First-principles data

AuCr2FeO4 (C2/m)
functional: MACE-MPA-0 (machine-learned potential)
unit cell volume: 193.9 Å³
number of atoms in the cell: 16
volume per atom: 12.12 Å³

LiNaTe (P4/nmm, tetragonal)
functional: PBEsol+D3(BJ)
unit cell volume (6 atoms): 137.0 Å³

Ca3Al2F12 (Ia-3d)
functional: r2SCAN meta-GGA
unit cell volume: 1712 Å³
number of atoms in the cell: 136

AsNb (P-6m2, hexagonal)
functional: r2SCAN meta-GGA
unit cell volume: 35.20 Å³
number of formula units Z: 1
volume per atom: 17.60 Å³